First-principles data

[r²SCAN+U] NiAl(BO3)2 (P-1): cell volume V (10 atoms) = 81.50 Å³
[r²SCAN] Cd3Zn3S5Se (P3m1): cell volume V (12 atoms) = 275.5 Å³, volume per atom = 22.96 Å³